Simulation summary

ZrFePt2 (space group I4/mmm); r²SCAN; absorptive part ε$_{2}$ of the interband dielectric function averaged from 800 to 2500 nm: 17
Pd$_{8}$As (space group I4/mmm, tetragonal); r²SCAN; absorptive part ε$_{2}$ of the interband dielectric function averaged from 800 to 2500 nm: 68
Hf$_{3}$CoPd$_{2}$Al$_{3}$ (space group P$\bar{6}$2m, hexagonal); r²SCAN; absorptive part ε$_{2}$ of the interband dielectric function averaged from 800 to 2500 nm: 27
B19 MoRh (space group Pmma, orthorhombic); r²SCAN; absorptive part ε$_{2}$ of the interband dielectric function averaged from 800 to 2500 nm: 33
LaNbRu (space group P4/nmm, tetragonal); r²SCAN; absorptive part ε$_{2}$ of the interband dielectric function averaged from 800 to 2500 nm: 27
YIrAs (space group P$\bar{6}$2m, hexagonal); r²SCAN; absorptive part ε$_{2}$ of the interband dielectric function averaged from 800 to 2500 nm: 26
Tl$_{5}$SbSe$_{6}$ (space group C2/m, monoclinic); r²SCAN+rVV10; absorptive part ε$_{2}$ of the interband dielectric function averaged from 800 to 2500 nm: 26
CaCu$_{2}$Ge$_{2}$ (space group I4/mmm, tetragonal); r²SCAN; absorptive part ε$_{2}$ of the interband dielectric function averaged from 800 to 2500 nm: 14
Sc2InAl (space group Pmmm); r²SCAN; absorptive part ε$_{2}$ of the interband dielectric function averaged from 800 to 2500 nm: 29
Mn2VGa (space group P4/mmm); r²SCAN; absorptive part ε$_{2}$ of the interband dielectric function averaged from 800 to 2500 nm: 24
Pd$_{6}$P (space group P2$_{1}$/c, monoclinic); r²SCAN; absorptive part ε$_{2}$ of the interband dielectric function averaged from 800 to 2500 nm: 45
Fe$_{5}$B$_{2}$ (space group Cmmm, orthorhombic); r²SCAN; absorptive part ε$_{2}$ of the interband dielectric function averaged from 800 to 2500 nm: 38
SrNi2Sn (space group R-3m); r²SCAN; absorptive part ε$_{2}$ of the interband dielectric function averaged from 800 to 2500 nm: 7.4
barium monogermanide (space group Cmcm, orthorhombic); r²SCAN; absorptive part ε$_{2}$ of the interband dielectric function averaged from 800 to 2500 nm: 11
TaPd$_{12}$In$_{3}$ (space group P4/mmm, tetragonal); r²SCAN; absorptive part ε$_{2}$ of the interband dielectric function averaged from 800 to 2500 nm: 37
Zr$_{3}$N$_{2}$ (space group R$\bar{3}$c, rhombohedral); r²SCAN; absorptive part ε$_{2}$ of the interband dielectric function averaged from 800 to 2500 nm: 31